## cubic InLi (space group Pm$\bar{3}$m)
PET-MAD-S 1.6 (machine-learned potential) results
cell volume V: 38.23 Å³
number of atoms in the cell: 2

## tetragonal Al$_{3}$Ga$_{3}$Zr$_{2}$ (space group I$\bar{4}$m2)
PBEsol results
volume of the conventional unit cell: 269.1 Å³
number of formula units Z: 2